Computed values

* triclinic Ti-Nb-Mo compound Ti4Nb3Mo2 (P-1, triclinic): r²SCAN volume of the conventional unit cell (18 atoms) 304.4 Å³, volume per atom 16.91 Å³
* orthorhombic SeO2 (P2_12_12_1, orthorhombic): r²SCAN+rVV10 unit cell volume 171.7 Å³, number of formula units Z 4, volume per atom 14.31 Å³